DFT results

compound, space group, method, 3p-projected electron count per K site in the occupied bands, mean energy of the filled potassium 3p states measured from the valence band edge [eV], 5s-projected electron count per Sb site in the occupied bands, mean energy of the filled antimony 5s states measured from the valence band edge [eV], 5p-projected electron count per Sb site in the occupied bands, mean energy of the filled antimony 5p states measured from the valence band edge [eV]
potassium metaantimonate (KSbO3), Fd-3m, r²SCAN, 6.0, -11.50, 0.7, -7.94, 1.1, -4.39